Simulation summary

GeTiO₄ (Pmmm) by PBEsol => unit-cell volume 119.0 Å³, number of atoms in the cell 12
ZrTlS₂Cl (P2₁/m) by PET-OMat-S (machine-learned potential) => unit-cell volume (10 atoms) 276.1 Å³
ordered Ga₀.₅Sc₀.₅N (P4/mmm) by PBE => unit cell volume 43.10 Å³, number of atoms in the cell 4
chalcopyrite CuInSe2 (I-42d) by r2SCAN+rVV10 => volume of the conventional unit cell (16 atoms) 387.4 Å³
ZnCa₂O₂ClBr (I4mm) by GAM => unit cell volume (Z = 2) 270.4 Å³
TlTaOCl4 (C2) by r2SCAN+rVV10 => cell volume 331.0 Å³, number of formula units Z 2
Y₂Ge (P6̄2m) by r2SCAN+rVV10 => unit-cell volume 230.2 Å³, number of atoms in the cell 9, volume per atom 25.58 Å³
NiBSb₂ (Cmmm) by r2SCAN+rVV10 => unit cell volume 294.6 Å³, number of formula units Z 4
HgGe₂Sb₂ (R3̄m) by r2SCAN+rVV10 => conventional cell volume (hexagonal axes) 375.5 Å³, number of formula units Z 3
CsPu2Cl7 (Cmmm) by r2SCAN+rVV10 => volume of the conventional unit cell (Z = 2) 652.6 Å³, volume per atom 32.63 Å³
Sn₄IrCs (I4/mcm) by r²SCAN => cell volume (24 atoms) 773.3 Å³
TiZrGeSi₃ (C2) by PET-MAD-S 1.6 (machine-learned potential) => unit-cell volume (12 atoms) 189.6 Å³